At the hybrid DFT (HSE06) level, CuAs₃O₈ (space group C2/m) (remark: doubtful: it relaxed to a cell whose proportions differ from the given one's by over 8%) shows a volume of the conventional unit cell (Z = 2) of 342.7 Å³.
At the DFT (r2SCAN) level, Ba₄InIr₃O₁₂ (space group C2/m) shows a volume of the conventional unit cell (Z = 2) of 570.8 Å³.
At the DFT (PBE) level, CsCl-type HfRu shows a volume of the conventional unit cell (2 atoms) of 34.26 Å³ and a volume per atom of 17.13 Å³.
At the DFT (r2SCAN) level, Li₁₂Ba₄La (space group Pmm2) shows a volume of the conventional unit cell (17 atoms) of 568.3 Å³.
According to DFT (r2SCAN), Yb₃PbO (space group Pm-3m) has a volume of the conventional unit cell (Z = 1) of 109.1 Å³ and a volume per atom of 21.82 Å³.
According to DFT (PBEsol), Pt₂CdCoO₄ (space group P2/m) has a volume of the conventional unit cell (Z = 1) of 93.97 Å³.
At the DFT (PBEsol) level, NiFe (space group R-3m) shows a volume of the conventional unit cell (hexagonal axes) of 64.63 Å³ and a number of formula units Z of 3.
At the SevenNet-0 (machine-learned potential) level, Ge₃HfF₁₀ (space group Pmmm) shows a volume of the conventional unit cell of 172.6 Å³ and a number of formula units Z of 1.
At the DFT (r2SCAN) level, RbCu₄S₄ (space group I4/m) shows a volume of the conventional unit cell of 341.8 Å³ and a number of atoms in the cell of 18.
According to r2SCAN+rVV10, YB (space group R-3m) has a volume of the conventional unit cell (hexagonal axes, Z = 6) of 204.8 Å³ and a volume per atom of 17.07 Å³.
According to MACE-MPA-0 (machine-learned potential), GeSi₂ (space group I-4m2) has a volume of the conventional unit cell of 255.2 Å³, a number of formula units Z of 4 and a volume per atom of 21.27 Å³.
According to r2SCAN+rVV10, Zn₂AsBr (space group I-42d) has a volume of the conventional unit cell of 391.2 Å³, a number of atoms in the cell of 16 and a volume per atom of 24.45 Å³.
According to GAM, Ni₅Cu₃ (space group Cmmm) has a volume of the conventional unit cell of 184.6 Å³ and a number of formula units Z of 2.
At the hybrid DFT (HSE06) level, CsIS₂O (space group Cm) shows a volume of the conventional unit cell (10 atoms) of 315.6 Å³ and a volume per atom of 31.56 Å³.
At the hybrid DFT (HSE06) level, Cd₃ZnS₂Te₂ (space group R3m) shows a volume of the conventional unit cell (hexagonal axes) of 687.4 Å³ and a number of atoms in the cell of 24.
At the PET-OMat-S+D3(BJ) (machine-learned potential) level, LiZrPdGa (space group I-4m2) shows a volume of the conventional unit cell (Z = 2) of 122.2 Å³ and a volume per atom of 15.27 Å³.
At the optB88-vdW level, AgHgAsS₃ (space group Cc) shows a volume of the conventional unit cell of 552.4 Å³, a number of formula units Z of 4 and a volume per atom of 23.02 Å³.
At the r2SCAN+rVV10 level, NaMgGeSe₃ (space group P-31m) shows a volume of the conventional unit cell of 286.1 Å³ and a number of formula units Z of 2.
At the HISS level, yttrium monotelluride (YTe) (space group P4/nmm) shows a volume of the conventional unit cell (Z = 2) of 115.2 Å³.
According to PET-MAD-S 1.6 (machine-learned potential), Rb₂Zn₃GeAs₄ (space group C222) has a volume of the conventional unit cell of 496.1 Å³, a number of formula units Z of 2 and a volume per atom of 24.81 Å³.
According to DFT (r2SCAN), A15 niobium-tin has a volume of the conventional unit cell of 149.2 Å³, a number of atoms in the cell of 8 and a volume per atom of 18.65 Å³.
According to DFT (r2SCAN), CrCo3Ni2 (space group C2/m) has a volume of the conventional unit cell (Z = 4) of 264.5 Å³.
At the PET-MAD-S 1.6 (machine-learned potential) level, Li4AgAuF10 (space group Amm2) shows a volume of the conventional unit cell of 430.8 Å³ and a number of atoms in the cell of 32.
According to DFT (PBE), Pd₄Se (space group P-42₁c) has a volume of the conventional unit cell (Z = 2) of 161.7 Å³ and a volume per atom of 16.17 Å³.
At the PET-OMat-S (machine-learned potential) level, SrLa3Li2 (space group P4/mmm) shows a volume of the conventional unit cell of 206.1 Å³ and a number of formula units Z of 1.
According to DFT (r2SCAN), GdAuO₃ (space group Pnma) has a volume of the conventional unit cell (Z = 4) of 272.0 Å³ and a volume per atom of 13.60 Å³.
At the non-SCC DFTB+LJ (tight binding) level, BC8 carbon shows a volume of the conventional unit cell of 93.96 Å³, a number of atoms in the cell of 16 and a volume per atom of 5.873 Å³.
According to SevenNet-0 (machine-learned potential), SnCuSi₂O₆ (space group C2/c) has a volume of the conventional unit cell of 529.7 Å³ and a number of formula units Z of 4.
According to DFT (r2SCAN), YAgO₃ (space group Pbcm) has a volume of the conventional unit cell of 263.8 Å³ and a number of atoms in the cell of 20.
At the DFT (PBE) level, BeHg₂ (space group Amm2) shows a volume of the conventional unit cell of 264.6 Å³ and a number of formula units Z of 4.
According to DFT (PBE), Al₂AsBi (space group P3m1) has a volume of the conventional unit cell (Z = 1) of 112.3 Å³.
At the DFT (r2SCAN) level, Rh₃Si (space group I4/mcm) shows a volume of the conventional unit cell (16 atoms) of 213.3 Å³ and a volume per atom of 13.33 Å³.